cubic Hf3N4 in I-43d
functional: r²SCAN
lattice dilation term of the bandgap temperature coefficient at 300 K: 0.02 meV/K
band gap shift due to zero-point lattice expansion: 3 meV
thermal expansion contribution to the band gap renormalization at 300 K (including zero-point expansion): 6 meV

magnesium zinc sulfide (MgZn₃S₄) in #121
functional: r²SCAN
lattice dilation term of the bandgap temperature coefficient at 300 K: -0.09 meV/K
band gap shift due to zero-point lattice expansion: -26 meV
thermal expansion contribution to the band gap renormalization at 300 K (including zero-point expansion): -38 meV

CuGa₃As₂Te₂ in #115
functional: r²SCAN
slope of Eg(T) at T = 300 K: -0.27 meV/K
ΔEg(ZPR): -42 meV
ΔEg at 300 K relative to the static-lattice gap: -96 meV
change in band gap from 0 to 300 K: -54 meV
mean optical dielectric constant: 12.20

stannite CuZn₂InS₄ in #121
functional: r²SCAN
phonon-induced slope of Eg(T) at 300 K without thermal expansion: -0.28 meV/K
band gap ZPR at fixed lattice parameters: -74 meV
fixed-lattice el-ph ΔEg(300 K) including ZPR: -127 meV

Ti3O3N2 in Cmcm
functional: r²SCAN
lattice dilation term of the bandgap temperature coefficient at 300 K: -0.02 meV/K
band gap shift due to zero-point lattice expansion: -7 meV
thermal expansion contribution to the band gap renormalization at 300 K (including zero-point expansion): -10 meV

β-GaN
functional: r²SCAN
phonon-induced slope of Eg(T) at 300 K without thermal expansion: -0.31 meV/K
band gap ZPR at fixed lattice parameters: -182 meV
fixed-lattice el-ph ΔEg(300 K) including ZPR: -235 meV